DFT results

r2SCAN+rVV10 predicts that amorphous Si63Ca37 oxide (remark: a learned potential made the glass) has a density of 2.697 g/cm³, a Young's modulus of 68.298 GPa, a mean coordination of the cations of 4.838, a mean bond length of 1.997 Å and a formation energy of -3.138 eV/atom. r2SCAN+rVV10 gives Ba3Rh (space group C2/m) a density of 4.49 g/cm³.